DFT results

Formula & Space group & Theory & Result \\
\hline
CaAgIn5 & P4/mmm & DFT (LDA) & conventional cell volume (Z = 1) 163.3 Å³ \\
Cs$_{2}$RaP$_{2}$O$_{6}$ & R$\bar{3}$m, rhombohedral & DFT-r2SCAN & unit-cell volume (hexagonal axes, 33 atoms) 661.0 Å³ \\